DFT results

Within DFT (PBE), HoTa$_{3}$WC$_{5}$ [P6$_{3}$mc, #186] is found to have a formation energy from the elements of -0.41 eV/atom.
Within r²SCAN+U, RaBaFeWO$_{6}$ [Cccm, #66] is found to have a formation energy from the elements of -2.63 eV/atom.
WGeSi [I4mm, #107] was studied in DFT (PBEsol), where its formation energy from the elements equals -0.22 eV/atom.
K2ThCl6 [I4/m] was studied in r²SCAN+rVV10, where its formation energy from the elements equals -2.44 eV/atom.
Within r2SCAN meta-GGA, Al$_{2}$NP [R3m, #160] (remark: doubtful: it includes the strain energy of another functional's geometry) is found to have a formation energy from the elements of -0.83 eV/atom.
InClF2 [P4_2/mnm, No. 136] was studied in r²SCAN+rVV10, where its formation energy from the elements equals -2.37 eV/atom.
HfNBr [Pmmn] was studied in r²SCAN+D4, where its formation energy from the elements equals -1.94 eV/atom.
RbCoCl$_{3}$ (rubidium cobalt trichloride) [P4/mmm, #123] was studied in r²SCAN+rVV10, where its formation energy from the elements equals -1.56 eV/atom.
CsSn(CO3)F [P-6m2] was studied in DFT (PBE), where its formation energy from the elements equals -1.73 eV/atom.
Within r²SCAN+D4, C7H4NCl [P1] is found to have a formation energy from the elements of 0.20 eV/atom.
Ti3HgO [Pm-3m] was studied in r2SCAN meta-GGA, where its formation energy from the elements equals -1.24 eV/atom.
Within r²SCAN+rVV10, cubic indium nitride is found to have a formation energy from the elements of -0.14 eV/atom. Experiment gives InN (P63mc) a formation enthalpy of -4.8 kcal/mol, or -0.104 eV/atom (298 K).
Within r2SCAN meta-GGA, AcRh$_{2}$B$_{2}$ [Fddd, #70] is found to have a formation energy from the elements of -0.70 eV/atom.
CsLiZr$_{2}$S$_{4}$ [R$\bar{3}$m, #166] was studied in DFT (PBE), where its formation energy from the elements equals -1.50 eV/atom.
Within DFT (PBE), Rb$_{2}$CuVSe$_{4}$ [Fddd, #70] is found to have a formation energy from the elements of -0.91 eV/atom.
LiTmSn$_{2}$ [Cmcm, #63] was studied in r2SCAN meta-GGA, where its formation energy from the elements equals -0.41 eV/atom.
Within r²SCAN+U+rVV10, CsMnF$_{4}$ [P$\bar{6}$2m, #189] is found to have a formation energy from the elements of -2.95 eV/atom.
In$_{3}$W [Fm$\bar{3}$m, #225] was studied in PW91, where its formation energy from the elements equals 0.91 eV/atom.
KTlSe [P2$_{1}$/m, #11] was studied in r2SCAN meta-GGA, where its formation energy from the elements equals -0.90 eV/atom.
RbB$_{6}$ (rubidium hexaboride) [Pm$\bar{3}$m, #221] was studied in r2SCAN meta-GGA, where its formation energy from the elements equals -0.01 eV/atom.
half-Heusler TiPtGe was studied in rSCAN, where its formation energy from the elements equals -0.94 eV/atom.
Within DFT (PBE), WFe2B2 [Pmc21] is found to have a formation energy from the elements of -0.33 eV/atom.
Mg5Ag8 [I4/m] was studied in r2SCAN meta-GGA, where its formation energy from the elements equals -0.13 eV/atom.
Within r²SCAN+U, Co$_{3}$(BO$_{3}$)$_{2}$ (cobalt orthoborate) [C2, #5] is found to have a formation energy from the elements of -1.87 eV/atom.